rutile-type chromium dioxide
functional: r²SCAN+U
magnetic moment: 0.67 μB per atom
experimental value: saturation moment per atom 0.677 μB

rhombohedral RbEuC$_2$O$_6$ [R$\bar{3}$, No. 148]
functional: r2SCAN
remark: the magnetic order is undecided
magnetic moment: 0.60 μB per atom

tetragonal Ir$_2$BaAs$_2$ [I4/mmm, No. 139]
functional: r2SCAN
magnetic moment: 0.00 μB per atom

rhombohedral Cu$_4$KAs$_2$ [R$\bar{3}$m, No. 166]
functional: PBE
magnetic moment: 0.00 μB per atom

trigonal Ba$_4$Sb$_3$Te$_5$F$_7$ [P3m1, No. 156]
functional: r²SCAN+rVV10
magnetic moment: 0.00 μB per atom

trigonal Os$_2$WSi$_2$ [P$\bar{3}$m1, No. 164]
functional: r2SCAN
magnetic moment: 0.00 μB per atom

tetragonal TiLaCsO$_4$ [P4/nmm, No. 129]
functional: r2SCAN
magnetic moment: 0.00 μB per atom

monoclinic TaLuSr$_2$O$_6$ [P2$_1$/c, No. 14]
functional: PBE
magnetic moment: 0.00 μB per atom